formula, space group, case, theory, remark, result
YPtSb, F-43m, "C on Sb's site, in the growth that favours it most", r²SCAN with HSE06 band edges, -, midgap formation energy 4.55 eV
Cr1 Ir2 Rh5, I4/mmm, -, r²SCAN, -, bulk elastic modulus 274 GPa
skutterudite PrRu₄Sb₁₂, -, "Pr 3d level, reference: fcc praseodymium, in space group 225", r²SCAN, -, shift in binding energy 1.55 eV; initial-state CLS 1.26 eV; core-hole screening contribution to the binding energy shift 0.29 eV
Si₃N₄ glass, -, "Fᵢ, site-averaged, E_F at the VBM, chemical potential referenced to molecular F₂", HSE, this method failed its lab check in oxides; a learned potential made the glass; the carrier often lies away from the defect, E_f (q = 0) -1.29 eV